Computed values

## Ca6Mg3SiSb2N2 (P-3m1)
r2SCAN+rVV10 results
cell volume: 306.5 Å³
number of atoms in the cell: 14